| Compound | Space group | System | Method | Result |
|---|---|---|---|---|
| rock-salt strontium monotelluride | Fm3̄m | - | r²SCAN+D3(BJ) | formation energy per atom -2.1 eV atom⁻¹ |
| BeV₅B₃P₃ | P3m1 | - | DFT-r2SCAN | electrical resistivity of a square nanowire 8 nm wide at room temperature (r2SCAN) 43.5 μΩ cm |
| Al2PAs | R3m | at 1.5 GPa | DFT-r2SCAN | calculated minimum vertical band gap 2.618 eV |
| SrPtSb-type PtBaAs | - | - | r²SCAN, for the best-conducting or the mean polarisation | ħω at interband Im ε = 1 (best-conducting or mean polarization) 0.59 eV; first plasmon energy E_p (best-conducting or mean polarisation) 11.99 eV |